{"compound": "TiPtSi", "space_group": "F-43m", "system": "-1.6% biaxial strain in the (001) plane", "method": "PW91", "E(ε) − E(0) [meV atom⁻¹]": 5.791, "mean in-plane stress (negative in compression) [GPa]": -3.187}
{"compound": "MgO", "space_group": "Fm-3m", "system": "-1% biaxial strain in the (001) plane", "method": "MACE-MPA-0 (machine-learned potential)", "E(ε) − E(0) [meV atom⁻¹]": 1.849, "mean in-plane stress (negative in compression) [GPa]": -3.149}
{"compound": "Ge3Si", "space_group": "P-4m2, no. 115", "system": "(001) biaxial strain, ε = +1.5%", "method": "MACE-MPA-0 (machine-learned potential)", "E(ε) − E(0) [meV atom⁻¹]": 3.720, "mean in-plane stress (negative in compression) [GPa]": 1.733}
{"compound": "cubic BaF2", "space_group": "Fm-3m, no. 225", "system": "(111) biaxial strain, ε = -3%", "method": "RPBE", "E(ε) − E(0) [meV atom⁻¹]": 10.65, "mean in-plane stress (negative in compression) [GPa]": -2.853}
{"compound": "rock-salt TiN", "space_group": "Fm-3m", "system": "+1.6% uniaxial strain along [111]", "method": "MEAM (force field)", "E(ε) − E(0) [meV atom⁻¹]": 3.454, "σ (uniaxial, tension positive) [GPa]": 7.237}
{"compound": "zinc-blende CuCl", "space_group": "F-43m", "system": "+2% uniaxial strain along [001], other dimensions held", "method": "MACE-MPA-0 (machine-learned potential)", "E(ε) − E(0) [meV atom⁻¹]": 1.106, "σ (uniaxial, tension positive) [GPa]": 0.886}
{"compound": "3R-AgInO2", "system": "+1% biaxial (0001) strain at constant perpendicular cell length", "method": "DFT (PBE)", "E(ε) − E(0) [meV atom⁻¹]": 1.755, "mean in-plane stress (negative in compression) [GPa]": 2.100}
{"compound": "B2NAs", "space_group": "P-4m2, no. 115", "system": "(001) biaxial strain, ε = +2%", "method": "PET-OMat-S (machine-learned potential)", "E(ε) − E(0) [meV atom⁻¹]": 10.94, "mean in-plane stress (negative in compression) [GPa]": 8.667}
{"compound": "Sr2NCl", "space_group": "R-3m", "system": "-2% biaxial strain in the (0001) plane", "method": "DFT (PBEsol)", "E(ε) − E(0) [meV atom⁻¹]": 6.853, "mean in-plane stress (negative in compression) [GPa]": -2.433}
{"compound": "tetragonal GeO2", "system": "(001) biaxial strain, ε = +1%", "method": "rigid-ion Morse (force field)", "E(ε) − E(0) [meV atom⁻¹]": 2.828, "mean in-plane stress (negative in compression) [GPa]": 4.701}
{"compound": "AlB2P2As", "space_group": "I-4m2", "system": "+1.5% uniaxial strain along [001]", "method": "DFT (PBEsol)", "E(ε) − E(0) [meV atom⁻¹]": 2.188, "σ (uniaxial, tension positive) [GPa]": 3.175}
{"compound": "antifluorite Rb2Te", "system": "-3% [001] uniaxial strain", "method": "DFT (LDA)", "E(ε) − E(0) [meV atom⁻¹]": 2.392, "σ (uniaxial, tension positive) [GPa]": -0.477}
{"compound": "BaAlGeH", "space_group": "P3m1, no. 156", "system": "+2% biaxial (0001) strain at constant perpendicular cell length", "method": "CHGNet 0.3.0+D3(BJ) (machine-learned potential)", "E(ε) − E(0) [meV atom⁻¹]": 5.093, "mean in-plane stress (negative in compression) [GPa]": 1.918}
{"compound": "Mg2Si", "space_group": "Fm-3m, no. 225", "system": "+3% [001] uniaxial strain", "method": "PET-OMat-S (machine-learned potential)", "E(ε) − E(0) [meV atom⁻¹]": 6.642, "σ (uniaxial, tension positive) [GPa]": 3.120}
{"compound": "GaP", "system": "(001) biaxial strain, ε = -1.6%", "method": "GFN1-xTB (tight binding)", "E(ε) − E(0) [meV atom⁻¹]": 3.982, "mean in-plane stress (negative in compression) [GPa]": -1.812}
{"compound": "rock-salt CaO", "space_group": "Fm-3m", "system": "-1.6% uniaxial strain along [111]", "method": "rigid-ion Morse (force field)", "E(ε) − E(0) [meV atom⁻¹]": 1.296, "σ (uniaxial, tension positive) [GPa]": -1.868}
{"compound": "alpha-Sn", "system": "(111) biaxial strain, ε = +1.2%", "method": "SevenNet-l3i5 (machine-learned potential)", "E(ε) − E(0) [meV atom⁻¹]": 0.916, "mean in-plane stress (negative in compression) [GPa]": 0.338}
{"compound": "VFe2Al", "space_group": "Fm-3m", "system": "-4.5% uniaxial strain along [001]", "method": "DFT (PBE)", "E(ε) − E(0) [meV atom⁻¹]": 28.73, "σ (uniaxial, tension positive) [GPa]": -17.87}
{"compound": "Al", "system": "(110) biaxial strain, ε = -1%", "method": "DFT (PBEsol)", "remark": "doubtful: the k-mesh, or the interpolation on it, may be too coarse", "E(ε) − E(0) [meV atom⁻¹]": 0.582, "mean in-plane stress (negative in compression) [GPa]": -0.960}
{"compound": "2H-SiGe", "system": "(0001) biaxial strain, ε = +3.6%", "method": "DFT (r2SCAN)", "E(ε) − E(0) [meV atom⁻¹]": 34.05, "mean in-plane stress (negative in compression) [GPa]": 6.751}
{"compound": "AlAs", "system": "+0.8% [001] uniaxial strain", "method": "revPBE", "E(ε) − E(0) [meV atom⁻¹]": 0.351, "σ (uniaxial, tension positive) [GPa]": 0.595}
{"compound": "2H-SiC", "space_group": "P63mc", "system": "+0.5% biaxial strain in the (10-10) plane", "method": "PET-OMat-S+D3(BJ) (machine-learned potential)", "E(ε) − E(0) [meV atom⁻¹]": 0.886, "mean in-plane stress (negative in compression) [GPa]": 2.721}
{"compound": "zinc-blende BeS", "system": "-0.5% [110] uniaxial strain", "method": "DFT (LDA)", "E(ε) − E(0) [meV atom⁻¹]": 0.192, "σ (uniaxial, tension positive) [GPa]": -0.897}
{"compound": "B2PSb", "space_group": "R3m, no. 160", "system": "+3% biaxial (0001) strain at constant perpendicular cell length", "method": "rev-vdW-DF2", "E(ε) − E(0) [meV atom⁻¹]": 24.60, "mean in-plane stress (negative in compression) [GPa]": 8.110}
{"compound": "hcp Ag", "space_group": "P63/mmc", "system": "+1% biaxial strain in the (0001) plane", "method": "EAM (force field)", "E(ε) − E(0) [meV atom⁻¹]": 1.990, "mean in-plane stress (negative in compression) [GPa]": 1.811}
{"compound": "InAlP2", "space_group": "P-4m2, no. 115", "system": "-0.8% [110] uniaxial strain", "method": "DFT (PBE)", "E(ε) − E(0) [meV atom⁻¹]": 0.356, "σ (uniaxial, tension positive) [GPa]": -0.550}
{"compound": "zinc-blende BP", "space_group": "F-43m, no. 216", "system": "uniaxial ε_[111] = +1.5%, ε⊥ = 0", "method": "MACE-MPA-0 (machine-learned potential)", "E(ε) − E(0) [meV atom⁻¹]": 2.734, "σ (uniaxial, tension positive) [GPa]": 4.950}
{"compound": "InGa5Te5Se", "system": "sheet, +2.25% biaxial strain in its plane", "method": "DFT (PBEsol)", "E(ε) − E(0) [meV atom⁻¹]": 6.664, "average in-plane stress (tensile positive) [N/m]": 1.137}
{"compound": "half-Heusler ScNiSb", "system": "+1.2% [001] uniaxial strain", "method": "WC", "E(ε) − E(0) [meV atom⁻¹]": 1.361, "σ (uniaxial, tension positive) [GPa]": 2.164}
{"compound": "hawleyite (CdS)", "system": "+2.4% [111] uniaxial strain", "method": "PET-OMat-S+D3(BJ) (machine-learned potential)", "E(ε) − E(0) [meV atom⁻¹]": 3.106, "σ (uniaxial, tension positive) [GPa]": 1.639}
{"compound": "rock-salt BaS", "space_group": "Fm-3m, no. 225", "system": "(001) biaxial strain, ε = +2%", "method": "PET-OMAD-S (machine-learned potential)", "E(ε) − E(0) [meV atom⁻¹]": 8.241, "mean in-plane stress (negative in compression) [GPa]": 1.937}
{"compound": "Cs2TeI6", "space_group": "Fm-3m", "system": "+2.4% biaxial strain in the (001) plane, other dimensions held", "method": "DFT (PBEsol)", "E(ε) − E(0) [meV atom⁻¹]": 3.342, "mean in-plane stress (negative in compression) [GPa]": 0.510}